HSE06, of the electrons alone, at long wavelengths gives hexagonal perovskite Nb4Ba5O15 a birefringence δ of 0.124 and a refraction index of 2.089.
r2SCAN+U, of the electrons alone, at long wavelengths gives double perovskite MoMgBa2O6 a birefringence δ of 0.000 and a refraction index of 2.120.